Simulation summary

r²SCAN predicts that WTeO6 (R-3) has a r2SCAN-calculated ε_inf of 5.32. SevenNet-0 (machine-learned potential) gives tetragonal Si3HfCN3 (P4mm, no. 99) (remark: without LO-TO splitting) a highest phonon wavenumber at q = 0 (without LO–TO splitting) of 875 cm⁻¹. LDA predicts that tetragonal Al2CuRh (P4/mmm, no. 123) has an electronic density of states near the Fermi level (within about 0.2 eV) of 0.282 states/eV per atom and a ⟨v_F⟩ of 7.357 10⁵ m/s. PET-OMat, anharmonic (SCPH), at 300 K, on a structure that the potential relaxed and DFT didn't gives tetragonal Cu2CaS2 (I41/amd, no. 141) (temperature: 300) a SCPH atomic volume at 300 K using a machine learning interatomic potential of 20.05 A^3/atom. GGA-PBE gives TiMo2 (I4/mmm) a lowest ω_opt(Γ) (< 0 if imaginary) of 217.1 cm⁻¹. GGA-PBEsol predicts that tetragonal Pd2IrScH2 (I4/mmm, no. 139) has a net spin moment of 0.00 Bohr magnetons per atom. r²SCAN predicts that double perovskite strontium copper tellurate has a heat of formation of -2.02 eV per atom. r²SCAN gives hexagonal Cu3Pt2Ir3 (P-6m2, no. 187) a density of 17.60 g/cm³, an energy relative to competing phases of 62 meV/atom, a cohesive energy of 5.60 eV per atom and an electronic DOS g(E_F) of 0.70 per eV per atom. r²SCAN predicts that orthorhombic Al2O3 (aluminium oxide) (Cmc21, no. 36) has a density of 2.58 g/cm³ and a cohesive energy of 6.35 eV per atom. In experiments on Al2O3 (corundum, R-3c), the density is 3.9 g/cm³ (sapphire). In experiments on Al2O3 (phase not stated), the cohesive energy is 3076 kJ/mol (298 K, standard enthalpy of atomisation). r2SCANh gives tetragonal VLaNaO4 (P4/nmm, no. 129) a heat of formation of -3.00 eV per atom. vdW-DF3-opt2 predicts that triclinic AuHg2AgO4 (P-1, no. 2) has a heat of formation of -0.31 eV per atom. GGA-PBE predicts that the (010) surface of CaSc2ZrO6 (P21/c) (7.7 Å film) (remark: doubtful: it includes the strain energy of another functional's geometry) has a surface energy per unit area of 0.69 J/m^2. r²SCAN predicts that trigonal Cr3RbO8 (P-3m1, no. 164) has a calculated E_g of 1.42 eV. HSEsol gives tetragonal PdHgCs2Br6 (I4/mmm, no. 139) a calculated E_g of 2.33 eV. PBEsol+DMFT at 600 K with a fixed double counting predicts that A-site-ordered perovskite calcium copper ruthenate (double counting: fixed, kelvin: 600) has a magnetic-ion share of the DMFT DOS at the gap edge where that share is smaller (0 if gapless or if a wide band sets the gap) of 0.0 %. GGA-PBEsol predicts that hexagonal rhenium diboride (under uniaxial strain of +1% in the [0001] direction) has an electronic density of states near the Fermi level (within about 0.2 eV) of 0.219 states/eV per atom, a ħω_p (directional average) of 6.135 eV, a free-carrier plasma energy in the ab plane of 4.547 eV, an intraband plasma energy for polarisation parallel to the c axis of 8.459 eV, a ρ_0λ averaged over transport directions of 10.73 10⁻¹⁶ Ω m² and a resistivity–mean free path product in the basal plane of 17.12 10⁻¹⁶ Ω m². r2SCAN, of the electrons alone, at long wavelengths predicts that rhombohedral CaUO4 (calcium monouranate) (R-3m, no. 166) has an index of refraction of 2.373 and a Δn of 0.307. r²SCAN gives tetragonal Pb2Ag2Ba (I4/mmm, no. 139) a density of 8.78 g/cm³, an energy relative to competing phases of 53 meV/atom, a cohesive energy of 3.02 eV per atom and an electronic DOS g(E_F) of 0.36 per eV per atom. VASP (PBEsol) predicts that the Σ5(310) symmetric tilt grain boundary of Al doped with Co has a GB energy of 0.046 J/m^2, an ideal work of adhesion of 2.18 J/m^2, a segregation energy of the least favorably bound solute of -0.827 eV and a grain boundary expansion of 0.481 Å. r2SCAN+rVV10 gives monoclinic In2LaSrAs3 (P21/m, no. 11) a V/N of 28.6 A^3/atom. r2SCAN+rVV10 gives tetragonal AgAsOF4 (I-4, no. 82) a calculated Kane energy at the minimum direct band gap of 0.08 eV. r2SCAN+U gives orthorhombic VAgCaO4 (Imma, no. 74) a net spin moment of 0.00 Bohr magnetons per atom. r²SCAN gives (PH4)(HF2) (P-421m) a calculated E_g^dir of 7.25 eV. r²SCAN predicts that tetragonal CoYP (I41md, no. 109) (non-spin-polarized) has a G-modulus of 63 GPa and an E of 164 GPa.